Calculated properties

compound & space group & functional & remark & formation energy per atom [eV per atom] & experiment \\
\hline
Be1 Ru3 & P4/nmm, tetragonal & DFT (r2SCAN) & - & -0.10 & - \\
Ba1 H2 Si1 & Pnma, orthorhombic & DFT (r2SCAN) & - & -0.42 & - \\
Ga1 Sr1 & Cmcm, orthorhombic & DFT (r2SCAN) & - & -0.48 & - \\
Co1 H1 O2 & Pca2$_1$, orthorhombic & DFT (r2SCAN) & - & -1.23 & - \\
Cu1 Nd2 Rb1 S4 & Cmcm, orthorhombic & DFT (PBE) & - & -1.63 & - \\
Al1 K1 O8 S2 & P$\bar{3}$, trigonal & DFT (r2SCAN) & - & -2.06 & - \\
LuBiSe3 & P21/m & r²SCAN+rVV10 & - & -1.25 & - \\
Hg1 O7 S2 & P2$_1$, monoclinic & DFT (r2SCAN) & - & -1.15 & - \\
AgCl & Pm-3m & DFT (r2SCAN) & - & -0.52 & AgCl (Fm-3m): formation enthalpy -127.07 kJ/mol (298.15 K) \\
As1 Ca2 Cl1 & R$\bar{3}$m, rhombohedral & PBEsol+D3 & - & -1.89 & - \\
Co1 I8 La1 Sc4 & P4/m, tetragonal & r²SCAN+U+rVV10 & - & -1.09 & - \\
TmPd2In & Fm-3m & DFT (PBE) & - & -0.84 & - \\
MgSe2O5 & Pbcn & hybrid DFT (HSE06) & - & -1.31 & - \\
N3 Nb1 Ti1 V1 & I4mm, tetragonal & vdW-DF-cx & doubtful: it includes the strain energy of another functional's geometry & -1.65 & - \\
TlAs & Cmcm & DFT (r2SCAN) & - & 0.01 & - \\
Ba1 O6 P2 & P2$_1$/c, monoclinic & r²SCAN+rVV10 & - & -2.78 & - \\